Calculated properties

[r2SCAN+U, at the excited state's structure] Gd2Si2O7 [P21/c]: Ce³⁺ 5d level depth below the CBM = 0.97 eV